| Compound | Space group | Case | Theory | Result |
|---|---|---|---|---|
| VNi2AgS4 | P-42m | 300 K | r2SCAN | lattice thermal conductivity (a) 1.9 W/(m K); lattice thermal conductivity (b) 1.9 W/(m K); lattice thermal conductivity (c) 1.4 W/(m K) |
| NbFeMg2O6 | R3 | 600 K | r²SCAN+U | lattice thermal conductivity 3.9 W/(m K); isotopically pure lattice thermal conductivity 3.9 W/(m K); lattice thermal conductivity in 100 nm grains 3.1 W/(m K); lattice thermal diffusivity 1.1 mm²/s; isochoric heat capacity 3.61 MJ/(m³ K); heat capacity weighted anharmonic linewidth percent of frequency 4.1 |